Computed values

rhombohedral manganese disulfate in R3, rhombohedral / r2SCAN+U / modulus of rigidity: 37.4 GPa / Young's modulus E: 89.9 GPa / Poisson ratio: 0.20 / mass density: 3.07 g/cc / bulk modulus of elasticity: 50.1 GPa / elastic anisotropy index Aᵁ: 0.42
orthorhombic Sn<sub>6</sub>Mn in Cmcm, orthorhombic / GGA-PBEsol / average volume per atom: 24.0 A^3/atom